According to DFT-r2SCAN, MnRh4In3 (P4/mmm) has a manganese 3d occupation number per atom of 5.4, a barycentre of the filled part of the Mn 3d band referenced to the Fermi energy of -3.00 eV, a rhodium 4d occupation number per atom of 8.5, a barycentre of the filled part of the Rh 4d band referenced to the Fermi energy of -2.44 eV, an indium 5s occupation number per atom of 1.0 and a barycentre of the filled part of the In 5s band referenced to the Fermi energy of -6.83 eV.

According to DFT-r2SCAN, Sc3O (#193) has an elastic constant C11 of 153 GPa, an elastic constant C12 of 64.9 GPa, an elastic constant C13 of 36.3 GPa, an elastic constant C33 of 200 GPa and an elastic constant C44 of 57.0 GPa.